DFT results

CaRhGe in P21/c was studied in r²SCAN, where its reflectance (450 nm) equals 48 %, its reflectance (550 nm) equals 44 %, its reflectance (633 nm) equals 50 % and its reflectance (650 nm) equals 50 %.

Within r²SCAN, B3BaF12 in P6_3/m, no. 176 is found to have a quadrupole coupling size (B) of 0.199 MHz and a highest NQR line (B) of 0.105 MHz.

Within r²SCAN, melt-quenched amorphous Mo64Nb36 (remark: a learned potential made the glass) is found to have a harmonic heat capacity (100 K) of 0.170 J/(g K), a harmonic heat capacity (150 K) of 0.213 J/(g K), a harmonic heat capacity (200 K) of 0.233 J/(g K), a harmonic heat capacity (250 K) of 0.243 J/(g K), a harmonic heat capacity (300 K) of 0.249 J/(g K) and a harmonic heat capacity (400 K) of 0.255 J/(g K).

Within r²SCAN, CaMnGe2 (calcium manganese germanide) in P2_1/m, no. 11 is found to have a formation energy of -0.43 eV per atom.

the Hf-Cu compound HfCu2 in P6/mmm, no. 191 (biaxial ε∥ = +1.5%, (0001) plane) was studied in PET-OMat-S (machine-learned potential), where its energy relative to the unstrained cell equals 2.883 meV/atom and its mean in-plane stress, positive in tension equals 2.090 GPa.

Ba4AcIr3O12 (barium actinium iridium oxide) in C2/m, no. 12 was studied in r²SCAN, where its distance to the next valence band of its spin equals 0.08 eV.

Within r²SCAN, MnRuIrSi (manganese ruthenium iridium silicide) in F-43m, no. 216 is found to have a computed band gap with spin-orbit coupling of 0.00 eV.

A neutral oxygen-site vacancy (v_{O}) (next to 2 Ti and 2 V) in ordered V2Hf0.5Ti0.5O5 in Amm2, no. 38 (48-atom supercell) was studied in HSE, where its mean outward shift of the defect site's first shell of neighbours equals 0.029 Å and its largest shift of a host atom equals 0.068 Å.

Within r²SCAN, the (100) surface of K2CuF4 in Cmce (ending in F over K) is found to have an outer atoms move out from slab middle (F) of -0.01 Å.

AgCrTiS4 in P1 was studied in r²SCAN, where its formation energy equals -1.05 eV per atom.

RbLiHgF6 (rubidium lithium mercury fluoride) in P312, no. 149 was studied in r²SCAN, where its quadrupole coupling size (Li) equals 0.014 MHz, its highest NQR line (Li) equals 0.007 MHz, its field gradient Vzz (F) equals 20.0 ×10²¹ V/m² and its field gradient's asymmetry (F) equals 0.11.

LiMg4InSi (lithium magnesium indium silicide) in P4/mmm, no. 123 was studied in r²SCAN, where its width of the hyperbolic range of photon energy equals 0.00 eV, its chroma C* equals 9, its lightness L* equals 82, its redness a* equals 1, its yellowness b* equals -9 and its least plasma energy over polarisations equals 1.88 eV.

Tin at the antimony position (SnSb) in CoS3Sb in Pnma, no. 62 was studied in r2SCAN with HSE06 band edges, where its transition level above valence band (0/-1) equals 0.01 eV and its transition level below conduction band (0/-1) equals 1.04 eV.

CuSb (copper antimonide) in Cmcm, no. 63 was studied in r²SCAN, where its absorption of a small sphere in water (400 to 700 nm) equals 20 μm²/μm³ and its absorption of a small sphere in water (700 to 1350 nm) equals 3.7 μm²/μm³.

Experiment gives the interface of Si with Ge a conduction band offset of 0.05 eV (in size, (001) face, Ge deposited by CVD on (001) Si, probably not pseudomorphic, reverse-bias capacitance). Within HSE, Fd-3m Si(110) on Fd-3m Ge(110), fit 3 (remark: this method missed its lab check) is found to have a conduction offset (film less substrate) of -0.49 eV.

Within r²SCAN, carbon at the oxygen position (CO) (6-fold site) in Ba3SrTa2O9 (barium strontium tantalum oxide) in P-3m1, no. 164 (x_C = 11.1%) (remark: doubtful: differences from other cells or methods may come from unequal k-meshes, smearings or other settings) is found to have a largest spin moment on one atom of 1.246 μB.